Calculated properties

compound & symmetry & functional & remark & magnetic moment per formula unit [μB] \\
\hline
PdCo5 & Amm2, No. 38 & AM05 & another spin order may be lower & 8.64 \\